First-principles data

Formula & Symmetry & Functional & Result \\
\hline
cubic GaInNi & F$\bar{4}$3m, no. 216 & DFT-r2SCAN & unit cell volume 206.9 Å³; number of formula units Z 4; volume per atom 17.24 Å³ \\
monoclinic SSb$_2$Te$_2$ & C2/m, no. 12 & DFT-PBE & cell volume V 648.6 Å³; number of formula units Z 4 \\
orthorhombic Hg$_2$SSn$_2$Te$_3$ & Pmmm, no. 47 & DFT-r2SCAN & cell volume (8 atoms) 226.5 Å³ \\
tetragonal AlBN$_2$ & P$\bar{4}$m2, no. 115 & PET-MAD-S 1.6+D3(BJ) (machine-learned potential) & unit cell volume (8 atoms) 63.35 Å³ \\